DFT results

Within HSE06 hybrid DFT, RhPSe (Pbca) is found to have a computed bandgap energy of 1.53 eV. cubic Ta4FeCo3Ge4 (P-43m) was studied in r2SCAN meta-GGA, where its maximum local magnetic moment equals 1.29 μ_B, its saturation magnetisation μ_0M_s equals 0.06 T, its unsigned degree of spin polarisation at E_F equals 100 % and its energy of the lowest non-ferromagnetic order relative to the ferromagnetic state equals 26 meV per magnetic atom. monoclinic Ba2Ag2Sn (C2/c) was studied in r2SCAN meta-GGA, where its lattice parameter along the a axis equals 10.93 Å, its unit cell dimension b equals 6.349 Å, its lattice parameter c equals 9.227 Å, its density ρ equals 6.540 g cm⁻³, its mean NN distance equals 3.091 Å and its lattice parameter β (conventional cell) equals 105.0 deg. Within HSE06 hybrid DFT, orthorhombic SnPb2SSeTe (Amm2) is found to have an avg. distance from Sn to its 6 NNs of 3.096 Å. Within r2SCAN meta-GGA, orthorhombic YScS3 (Pnma) (at T = 300 K) is found to have an a-axis lattice thermal conductivity of a single 100 nm grain of 2.0 W/m-K, a κ_L along b in a single 100 nm grain of 1.8 W/m-K and a κ_L ∥ c (within one 100 nm grain) of 1.6 W/m-K. Within HSE06 hybrid DFT, cubic Ca3Al2F12 (Ia-3d) is found to have a computed bandgap energy of 10.00 eV. rhombohedral AgIn2F7 (R-3m) was studied in r²SCAN shifted to the HSE06 gap, where its computed E_onset − E_g equals 1.02 eV, its direct absorption onset at α = 10 μm⁻¹ equals 6.39 eV, its absorption coefficient at 589 nm from direct transitions equals 0.00 per μm and its ideal solar cell efficiency for a 0.5 μm thick absorber with direct absorption only equals 2.4 %. Within r²SCAN+SOC, double perovskite Sr2CrSbO6 (I4/m) is found to have a Cr orbital moment for magnetization along the c axis of -0.031 μ_B. A neutral vacancy on the Zn sublattice (VZn) in stannite-type Cu2ZnSnS4 (in the zinc-rich limit) was studied in r2SCAN meta-GGA, where its formation energy of the unrelaxed defect equals 2.47 eV and its net magnetic moment change Δμ equals 0.0 μ_B. tetragonal CaGa2Al2 (I4/mmm) was studied in r2SCAN meta-GGA, where its largest phonon frequency in the Brillouin zone equals 300 1/cm, its DOS-weighted average phonon frequency ω_av equals 183 1/cm, its T_D derived from the average phonon frequency equals 351 K, its maximum phonon gap width Δω_max equals 0 1/cm, its zero-point energy (ZPE) equals 34.1 meV/atom and its c_v at 298 K equals 0.496 J/(g K). hexagonal La3AlVSe7 (P63) (at T = 300 K) was studied in r²SCAN+rVV10, where its cutoff frequency for 50% of the phonon heat transport equals 32 1/cm and its cutoff frequency for 90% of the phonon heat transport equals 102 1/cm. Within HSE06 hybrid DFT, a H dopant on an O site (HO) in La0.4O0.6 glass (site-averaged) (remark: this method missed its lab check; a learned potential made the glass) is found to have a 0 → +1 charge transition level above the valence band top, atoms fixed in the relaxed structure of charge state 0 of 3.23 eV and an E_CBM − ε_vert(0→+1) of 1.54 eV.